First-principles data

- Zn2GeSe4 in I-42m: r2SCAN shifted to the HSE06 gap calculated offset of the absorption onset above the band gap 0.06 eV, E_onset (direct absorption, α = 10/μm) 3.04 eV, direct-transition absorption coefficient α(589 nm) 0.00 per μm, limiting efficiency of a 0.5-micrometre-thick solar cell based on the direct absorption spectrum 10.7 %
- MgNiAgIn in P-42m: MACE-MPA-0 (machine-learned potential) lowest Γ-point phonon frequency excluding acoustic modes (imaginary reported as negative) 38.91 cm⁻¹
- Fe3AlGe(10-11) slab in No. 166, 8.4 Å thin film: HISS electronic density of states near the Fermi level (within about 0.2 eV) 0.221 states/eV per atom, spin polarization around the Fermi energy 42.18 %, maximum local spin moment 2.943 μ_B
- trigonal BeF2(10-10)/cubic HfO2(110) interface: r2SCAN+rVV10 shortest distance across the interface 1.53 Å
- ScZrCo2 in No. 225: r²SCAN Re(ε) at 633 nm 11, optical dielectric constant (imaginary part, 633 nm) 16
- CaCu3Se3 in No. 148: r²SCAN volume 20.2 Å³/atom
- a-P0.7La0.3O2.2 on a GaN substrate: r²SCAN (remark: a learned potential made the glass) dielectric layer mass density 3.20 g/cm³, ε_inf (insulator) 2.49
- IrPtGe2Si2 in No. 166, +1.2% (0001) biaxial strain: TM electronic density of states near the Fermi level (within about 0.2 eV) 0.222 states/eV per atom